Calculated properties

With DFT-HSE06, we obtain for Ca24Co5InO36 [No. 147] a cell volume (66 atoms) of 813.8 Å³.
Calculations on BiSb2Se5 [P21/m] with r²SCAN+rVV10 yield a unit cell volume (32 atoms) of 896.3 Å³.
With PET-OMAD-S (machine-learned potential), we obtain for TiSn [No. 194] a cell volume V of 85.53 Å³ and a number of atoms in the cell of 4.
Calculations on Mn3Si2Se6 [No. 163] with DFT-r2SCAN yield a unit-cell volume (Z = 2) of 494.6 Å³.